DFT results

When non-crystalline germanium-tellurium-selenium (30 at.% Ge, 38 at.% Te and 32 at.% Se) is calculated with r2SCAN+rVV10 (remark: a learned potential made the glass; this method failed its lab check; its conductivities tend to be low), the Allen-Feldman thermal conductivity (600 K) is 0.133 W/(m K).
When neutral antisite hafnium on the titanium sublattice in monoclinic hafnium niobium titanium carbide (Hf3NbTi2C6) [C2/m] (24-atom cell) is calculated with HSE06, the density of states within about 0.4 eV of the Fermi level is 0.138 states/eV per atom.
We ran vdW-DF2 on a (11-20) slab of potassium copper chloride (KCuCl2) (about 10 Å thick (on the ordered crystal's own axes)) and found that its ionization potential is 5.74 eV.
We ran r2SCAN on trigonal strontium calcium arsenide (SrCa2As2) [P-3m1] and found that its lowest optical phonon at the zone centre (negative if imaginary) is 97.98 cm⁻¹, its mean lattice thermal conductivity at 300 K is 3.399 W/(m K), its lattice thermal conductivity across the c axis at 300 K is 3.316 W/(m K), its lattice thermal conductivity along the c axis at 300 K is 3.566 W/(m K) and its mean lattice thermal conductivity at 300 K with a single isotope of each element is 3.416 W/(m K).